Y₄BiSb₃ (space group Pm3̄m) was studied in MACE-MPA-0 (machine-learned potential), where its formation energy equals -1.1 eV/atom.

Within PBEsol, for the best-conducting or the mean polarisation, CaCdIn6 (space group Fm-3m) (wavelength: 532, thickness: 10) is found to have a lowest plasmon energy for the electric field along the most conductive direction or averaged over directions of 10.75 eV.

RbNaNb₂O₆ (space group P4mm) was studied in GGA-PBEsol, where its atomic volume equals 13 Å3/atom.

Within HSE, Na2SiO3 (space group Cmc21) is found to have a calculated Eg of 5.7 eV.